DFT results

Nd2NiPbSb (space group #25); GGA-PBE; cell volume V 138.5 Å³; number of atoms in the cell 5
Cu(NH3)2Br (space group #15); r2SCAN+rVV10; unit cell volume (40 atoms) 434.4 Å³
IrCu2 (space group P-3m1); r²SCAN; cell volume V 37.89 Å³; number of atoms in the cell 3
LiCuInGaTe4 (space group I-4); r2SCAN+rVV10; unit cell volume 472.8 Å³; number of atoms in the cell 16; volume per atom 29.55 Å³
KNa3GeNb2TeO12 (space group R3); r²SCAN; unit-cell volume (hexagonal axes) 781.2 Å³; number of formula units Z 3
ordered K0.5Na0.5F (space group #166); r²SCAN; volume of the unit cell (hexagonal axes) 182.1 Å³; number of atoms in the cell 12
AlGa2As3 (space group #36); r²SCAN; volume of the unit cell 547.1 Å³; number of atoms in the cell 24
Au3SbSe4 (space group #13); r2SCAN+rVV10; unit cell volume (16 atoms) 428.0 Å³
cobalt dioxide (space group #58); r2SCAN+U; cell volume V 50.10 Å³; number of formula units Z 2; volume per atom 8.350 Å³
half-Heusler HfIrBi (space group #216); r2SCAN+rVV10; unit cell volume 262.1 Å³; number of atoms in the cell 12
Co2Pt2Ni3 (space group #12); EAM (force field); volume of the unit cell (Z = 2) 164.7 Å³
HfRuGe (space group #62); PET-OMAD-S (machine-learned potential); cell volume 193.0 Å³; number of formula units Z 4
CdSc4C2S (space group #187); GGA-PBEsol; cell volume V (8 atoms) 132.6 Å³; volume per atom 16.57 Å³
Pt5C2O2Cl10 (space group #2); r2SCAN+D4; volume of the conventional unit cell (Z = 1) 426.9 Å³
Cs4BaCaCl4IBr3 (space group #38); GGA-PBEsol; unit cell volume 1145 Å³; number of formula units Z 2
LiZn3Sc2S6 (space group R3m); r2SCAN+rVV10; volume of the conventional unit cell (hexagonal axes, 36 atoms) 667.8 Å³
SrHgCdF6 (space group #174); r²SCAN; unit cell volume 116.6 Å³; number of formula units Z 1
PbSi7C2 (space group #8); r²SCAN; conventional cell volume 347.9 Å³; number of formula units Z 2; volume per atom 17.40 Å³
LaNiSn (space group #62); r2SCAN+rVV10; cell volume V 264.4 Å³; number of atoms in the cell 12
HfZrTi2O8 (space group I-4); DFT-LDA; unit cell volume 246.9 Å³; number of formula units Z 2
AlMoIrRh (space group #47); OFR2; cell volume (Z = 1) 57.17 Å³
Sn2GeC7 (space group #44); GGA-PBEsol; volume of the conventional unit cell (Z = 2) 226.6 Å³
CuIn11W12O48 (space group #12); r2SCAN+U; unit cell volume 1732 Å³; number of atoms in the cell 144
BaSrAl2Ga2O8 (space group #147); GGA-PBEsol; conventional cell volume 195.4 Å³; number of formula units Z 1
W3ZrSi5 (space group Cm); MACE-MPA-0 (machine-learned potential); unit-cell volume (Z = 2) 269.6 Å³
La2CuZnSi2 (space group #38); r²SCAN; conventional cell volume 264.9 Å³; number of atoms in the cell 12
Sc2OS2 (space group #71); HSE; cell volume V (10 atoms) 174.7 Å³; volume per atom 17.47 Å³
Ca3YLu2Rh6 (space group #65); GGA-PBEsol; unit cell volume 452.3 Å³; number of formula units Z 2
Ba11W4O23 (space group P1); r²SCAN; unit cell volume (Z = 2) 1307 Å³
HfSnPtSe3S3 (space group #1); rVV10; unit cell volume 217.4 Å³; number of atoms in the cell 9; volume per atom 24.16 Å³
scandium oxysulfide (space group #164); PET-OMat-S+D3(BJ) (machine-learned potential); cell volume 67.05 Å³; number of atoms in the cell 5; volume per atom 13.41 Å³
Li3Ga14 (space group #160); r²SCAN; unit cell volume (hexagonal axes) 1009 Å³; number of formula units Z 3; volume per atom 19.78 Å³